When Ga2AlBSb4 (R3m) is calculated with PET-MAD-S 1.6 (machine-learned potential), the cell volume (hexagonal axes) is 628.8 Å³, the number of atoms in the cell is 24 and the volume per atom is 26.20 Å³.

When columbite-type SnO₂ is calculated with rigid-ion Morse (force field), the unit cell volume (Z = 4) is 142.2 Å³.

When tetragonal Pd₂CeGe₂ (I4/mmm) is calculated with r²SCAN, the cell volume V is 190.5 Å³ and the number of atoms in the cell is 10.

When CaY2S4 (Pnma) is calculated with HSE06, the cell volume is 661.9 Å³ and the number of formula units Z is 4.

We ran HSE06 on tetragonal Pd₄Zr₃As₄ (I4̄2m) and found that its unit cell volume is 441.2 Å³ and its number of formula units Z is 2.

We ran r²SCAN on orthorhombic ZrCdO₃ (Pnma) and found that its unit cell volume is 252.7 Å³ and its number of atoms in the cell is 20.

When monoclinic LiVP₄O₁₂·6H₂O (C2/c) is calculated with r2SCAN+rVV10, the volume of the conventional unit cell is 1348 Å³, the number of atoms in the cell is 144 and the volume per atom is 9.360 Å³.

We ran MS1 on trigonal Sc₃C₂ (P3̄m1) and found that its volume of the conventional unit cell is 84.84 Å³ and its number of formula units Z is 1.

When rutile-type ZnF₂ is calculated with WC, the volume of the conventional unit cell (6 atoms) is 70.29 Å³.

When trigonal SnMg₄SiO₈ (P3m1) is calculated with SevenNet-l3i5+D3(BJ) (machine-learned potential), the unit cell volume is 158.4 Å³ and the number of formula units Z is 1.

We ran HSE06 on CsPdBr3 (C2/m) and found that its cell volume V is 796.9 Å³, its number of atoms in the cell is 20 and its volume per atom is 39.85 Å³.

We ran PBEsol on trigonal Pb₃S₂Te (P3̄m1) and found that its cell volume V is 335.2 Å³, its number of atoms in the cell is 12 and its volume per atom is 27.94 Å³.

We ran HISS on tetragonal Zn₂CuMgSe₄ (I4̄2m) and found that its volume of the conventional unit cell is 367.8 Å³ and its number of atoms in the cell is 16.

When trigonal Pd₂ScMg₂ (P3̄m1) is calculated with r²SCAN, the unit cell volume (Z = 1) is 97.33 Å³.

We ran r²SCAN on monoclinic Zn₂Ag₃Pd₄ (C2/m) and found that its cell volume is 275.8 Å³ and its number of formula units Z is 2.

When CdZnS2 (P-6m2) is calculated with rVV10, the unit cell volume (8 atoms) is 203.7 Å³.

We ran SevenNet-0 (machine-learned potential) on hexagonal Bi₂FeZr₆ (P6̄2m) and found that its unit-cell volume is 201.5 Å³ and its number of formula units Z is 1.

We ran MACE-MPA-0 (machine-learned potential) on orthorhombic Ga₂TeSe (Fmmm) and found that its conventional cell volume is 853.6 Å³ and its number of formula units Z is 8.

When trigonal ordered Ga₀.₅In₀.₅Sb (P3m1) is calculated with PBE+D3(BJ), the unit cell volume (4 atoms) is 127.0 Å³.

When Co3B2 (C2/m) is calculated with r²SCAN, the volume of the unit cell is 166.0 Å³, the number of atoms in the cell is 20 and the volume per atom is 8.300 Å³.

When tetragonal Ta₂LaB₂C (I4/mmm) is calculated with r²SCAN, the cell volume V (12 atoms) is 181.8 Å³.

When monoclinic Mn₈CoCa₈Si₇O₃₂ (Cm) is calculated with r2SCAN+U, the cell volume is 1429 Å³ and the number of atoms in the cell is 112.

We ran r2SCAN+U on Sr2Cr2O5N (P4/mmm) and found that its cell volume V (10 atoms) is 112.0 Å³.

When tetragonal PtAu (P4/mmm) is calculated with PBEsol, the volume of the unit cell (Z = 1) is 32.25 Å³ and the volume per atom is 16.12 Å³.

We ran EAM (force field) on tetragonal Ag₅Ni₄ (I4/mmm) and found that its unit cell volume (Z = 2) is 267.5 Å³ and its volume per atom is 14.86 Å³.

When orthorhombic Sn₂MoReW₂ (Cmcm) is calculated with r2SCAN+rVV10, the unit cell volume is 438.0 Å³ and the number of atoms in the cell is 24.

When SrTb2Fe2O7 (P42/mnm) is calculated with r2SCAN+U+rVV10, the volume of the unit cell is 587.0 Å³ and the number of formula units Z is 4.

When B1 ScN is calculated with PET-MAD-S 1.6+D3(BJ) (machine-learned potential), the conventional cell volume (8 atoms) is 88.68 Å³ and the volume per atom is 11.09 Å³.

We ran MS-B86bl on tetragonal AlNd₂NO₃ (I4mm) (remark: doubtful: the cell isn't fully relaxed) and found that its volume of the conventional unit cell (Z = 2) is 172.1 Å³.

We ran r²SCAN on tetragonal Zn₄Mg₄Ba₅ (I4/m) and found that its conventional cell volume (26 atoms) is 845.0 Å³.

We ran LDA on monoclinic SnS₂O₈ (C2/m) and found that its unit cell volume is 254.3 Å³ and its number of atoms in the cell is 22.

We ran PET-OMAD-S (machine-learned potential) on cubic AlSb and found that its unit cell volume is 233.2 Å³ and its number of formula units Z is 4.